First-principles data

| crystal | space group | functional | result |
|---|---|---|---|
| Sc2GaSb | Cmcm | CHGNet 0.3.0 (machine-learned potential) | cell volume 366.9 Å³; number of atoms in the cell 16; volume per atom 22.93 Å³ |
| B2 FeCo | Pm-3m | DFT-LDA | cell volume (2 atoms) 21.13 Å³; volume per atom 10.57 Å³ |